Formula, Space group, Functional, Average 400–700 nm optical absorption per particle volume for a small spherical nanoparticle in water [μm² per μm³]
hexagonal ScFeGe, P-62m, DFT-r2SCAN, 14.6